Computed values

Sc2SiBSe (P63/mmc), spin-orbit: if heavy | phonons alone in r2SCAN, at 300 K | ρ_ph(300 K) from r2SCAN with any SOC correction 23.06 uOhm cm | electron mean free path λ at 300 K (r2SCAN, with any SOC correction) 8.2 nm
Sn4Pt2Ni (R-3m), spin-orbit: if heavy | the Boltzmann equation for a metal (on r2SCAN's electron-phonon coupling, with PBEsol's spin-orbit correction) | ρ_ph(300 K) from r2SCAN with any SOC correction 10.78 uOhm cm | phonon-limited electrical resistivity at 300 K in the lowest-resistivity direction 8.47 uOhm cm | maximum-to-minimum directional resistivity ratio 2.80 | electron mean free path λ at 300 K (r2SCAN, with any SOC correction) 12.4 nm | r2SCAN Drude scattering time τ of electrons at 300 K, including any SOC correction 13.2 fs | electrical resistivity of a square nanowire 8 nm wide at 300 K (r2SCAN, with any SOC correction) 20.5 uOhm cm
LiPdAg6 (Fm-3m), spin-orbit: if heavy | phonons alone in r2SCAN, at 300 K | ρ_ph(300 K) from r2SCAN with any SOC correction 3.75 uOhm cm | electron mean free path λ at 300 K (r2SCAN, with any SOC correction) 41.8 nm